DFT results

Within r2SCAN, LiBO2 in P212121 is found to have a formation energy of -2.56 eV per atom. In experiments on LiBO2 (P21/c), the formation enthalpy is -246.7 kcal/mol (298 K). Within r2SCAN, BaAl2Si2O8 in P21/c is found to have a magnetic moment per atom of 0.00 μB/atom. H2 La1 Pd2 in P6/mmm was studied in r2SCAN, where its calculated density equals 8.36 g/cm3, its energy relative to competing phases equals 61 meV atom⁻¹ and its N(E_F) equals 0.27 per eV per atom. Within r2SCAN, Ge2 Pd1 in Pa-3 is found to have a magnetic moment per atom of 0.00 μB/atom. Ni8 O48 P8 Sr13 in C2/m was studied in r²SCAN+U, where its computed VBM–CBM gap equals 0.00 eV. Within r2SCAN, Mo1 S4 Ta1 in P-6m2 is found to have a computed VBM–CBM gap of 0.00 eV. cubic antiperovskite La₃AlN was studied in r²SCAN with the coupling to phonons, where its γ (r2SCAN) equals 7.37 mJ/(mol K²). Within r2SCAN, U2BC in P21/m is found to have a mean atomic volume of 14.3 Å3/atom.